Calculated properties

C14H18Co2N2O14 (space group P-1) by r²SCAN+U+rVV10 => energy above hull 139 meV/atom, density 2.03 g/cm³
Cr3CsS3 (space group P6_3/m) by r2SCAN => energy above hull 0.0 meV/atom, cohesive energy 3.87 eV/atom, density 3.87 g/cm³
PbCaSr (space group Pnma) by r2SCAN => energy above hull 0.0 meV/atom, cohesive energy 2.99 eV/atom, density 5.19 g/cm³, formation energy with spin-orbit coupling -0.777 eV/atom
Sn2RbCsSb2 (space group P3m1) by r²SCAN+rVV10 => energy above hull 0.0 meV/atom, cohesive energy 2.80 eV/atom, density 4.91 g/cm³, formation energy with spin-orbit coupling -0.441 eV/atom
AuKRb2O2 (space group Pnnm) by r²SCAN+rVV10 => energy above hull 36 meV/atom, cohesive energy 3.14 eV/atom, density 5.23 g/cm³, formation energy with spin-orbit coupling -1.119 eV/atom
FeAg2F5 (space group Immm) by r²SCAN+U => energy above hull 0.0 meV/atom, density 5.53 g/cm³
C12H16N2O4S2 (space group P21) by r²SCAN+rVV10 => energy above hull 178 meV/atom, cohesive energy 4.66 eV/atom, density 1.53 g/cm³
BiCuP2Se6 (space group R-3) by r²SCAN+rVV10 => energy above hull 6 meV/atom, cohesive energy 3.22 eV/atom, density 5.33 g/cm³, formation energy with spin-orbit coupling -0.195 eV/atom
Pb2LiRbCl6 (space group R3) by r²SCAN+rVV10 => energy above hull 92 meV/atom, cohesive energy 3.34 eV/atom, density 4.03 g/cm³, formation energy with spin-orbit coupling -1.629 eV/atom
monoclinic Cu2O4Se by r²SCAN+U => energy above hull 0.0 meV/atom, density 5.08 g/cm³
Al10ZnO16 (space group R3m) by r2SCAN => energy above hull 29 meV/atom, cohesive energy 6.24 eV/atom, density 3.92 g/cm³
C8H12ClNO2 (space group Cc) by r²SCAN+rVV10 => energy above hull 142 meV/atom, cohesive energy 4.58 eV/atom, density 1.39 g/cm³
PuAgF5 (space group C2/c) by r2SCAN => energy above hull 97 meV/atom, cohesive energy 4.54 eV/atom, density 7.39 g/cm³, formation energy with spin-orbit coupling -3.058 eV/atom
ThBeN2 (space group Cmcm) by r2SCAN => energy above hull 21 meV/atom, cohesive energy 6.39 eV/atom, density 9.47 g/cm³, formation energy with spin-orbit coupling -1.559 eV/atom [observed: ThBeN2 (hexagonal): density 9.464 g/cm³ (X-ray density)]
AgLiSb2Se4 (space group P2/m) by r2SCAN => energy above hull 27 meV/atom, cohesive energy 2.91 eV/atom, density 5.92 g/cm³, formation energy with spin-orbit coupling -0.445 eV/atom
Rb6MnCl8 (space group Fm-3m) by r²SCAN+U+rVV10 => energy above hull 36 meV/atom, density 2.66 g/cm³